Calculated properties

[LDA] Co3Zn4 (space group R-3m): spin polarisation in the vicinity of the Fermi level = -56.47 %, highest spin magnetic moment among all atomic sites = 1.542 μ_B
[EV93] La3MnSb5 (space group P63/mcm), on the lattice of La3TiSb5: spin polarisation in the vicinity of the Fermi level = 21.70 %, highest spin magnetic moment among all atomic sites = 3.393 μ_B